Calculated properties

BaInSn3 (space group Cmcm) by r2SCAN meta-GGA -> plasma energy 4.96 eV, rms Fermi velocity ⟨v_F²⟩^(1/2) 9.21 ×10⁵ m/s, λ × ρ_0 20.1 ×10⁻¹⁶ Ω m², lowest Drude plasma frequency 1.51 eV, plasma frequency along the direction where it is highest 6.00 eV, ρ_0λ along the best axis 13.7 ×10⁻¹⁶ Ω m²
tetragonal Ta₃Ge (space group P4₂/n, tetragonal) by r2SCAN meta-GGA -> rms atomic displacement of tantalum per Cartesian direction at 0 K 0.028 Å, rms atomic displacement of germanium per Cartesian direction at 0 K 0.034 Å
luzonite-type InGa3P4 (space group P-43m) by r2SCAN meta-GGA -> mean atoms-in-molecules (AIM) charge on In 0.94 e, mean atoms-in-molecules (AIM) charge on Ga 0.92 e, mean atoms-in-molecules (AIM) charge on P -0.92 e
TlIn2GaCl6 (space group R3) by r2SCAN+rVV10 shifted to the HSE06 gap -> refractive index for 589 nm light polarised normal to the c axis 2.16, n_c(589 nm) 2.12
tetragonal Sc₂BiN (space group P4/nmm, tetragonal) by r2SCAN meta-GGA -> ρλ along the worst axis 108 ×10⁻¹⁶ Ω m²
ZrICl (space group C2/m), sheet, 1 layer by HSE06+D3 -> energy of cleavage 0.21 J m⁻²
rhombohedral Sc₄Ir₂Si (space group R-3m, rhombohedral) by r2SCAN meta-GGA -> ρλ along the worst axis 29.1 ×10⁻¹⁶ Ω m²
Rb4KPu3O12 (space group Im-3m) by r2SCAN meta-GGA -> electron effective mass 2.10 m_0
tetragonal Sr₂Ni₄GeAs₃ (space group P-4m2, tetragonal) by r2SCAN meta-GGA -> main component V_zz of the EFG tensor at Sr -1.48 ×10²¹ V/m², EFG asymmetry parameter η at the Sr site 0.73, size of the Sr NMR quadrupolar coupling C_Q 10.9 MHz, maximum strontium nuclear quadrupole resonance (NQR) frequency 1.74 MHz, main component V_zz of the EFG tensor at Ge -13.2 ×10²¹ V/m², EFG asymmetry parameter η at the Ge site 0.00
trigonal In₂S (space group P31m, trigonal), valence-band holes by r2SCAN with spin–orbit coupling (remark: The undoped crystal's own electrons and holes change the coefficient by 10 μV/K or more up to 10²⁰ per cm³ at 300 K, up to 10²⁰ at 600 K and up to 10²¹ at 900 K, and the second set's often at heavier doping and lower temperature too. Those values hang on the overlap, and on giving electrons and holes the same relaxation time. r2SCAN can close a real gap. HSE06 gives these bands no gap) -> 900 K Seebeck coefficient when doped to 1e+18 carriers per cubic centimeter 44 uV/K, 900 K Seebeck coefficient when doped to 1e+19 carriers per cubic centimeter 45 uV/K, 900 K Seebeck coefficient when doped to 1e+20 carriers per cubic centimeter 56 uV/K, 900 K Seebeck coefficient when doped to 1e+21 carriers per cubic centimeter 75 uV/K
cubic VCrIrSi (space group F-43m, cubic) by r2SCAN meta-GGA -> small-sphere absorption in water over the 400–700 nm range 8.6 μm²/μm³, small-sphere absorption in water over the 700–1350 nm range 1.5 μm²/μm³
monoclinic La₆SbSe₃S₂ (space group C2/m, monoclinic) by r2SCAN+rVV10 -> main component V_zz of the EFG tensor at Sb 1.11 ×10²¹ V/m², EFG asymmetry parameter η at the Sb site 0.15, size of the Sb NMR quadrupolar coupling C_Q 14.6 MHz, maximum antimony nuclear quadrupole resonance (NQR) frequency 4.36 MHz, main component V_zz of the EFG tensor at S -0.63 ×10²¹ V/m², EFG asymmetry parameter η at the S site 0.26